formula, functional, minimum distance across the interface d_min [Å], interface dipole barrier [eV]
Cu (100) on a Bi4Ge3O12 (110) substrate, r2SCAN+rVV10, 1.95, 0.134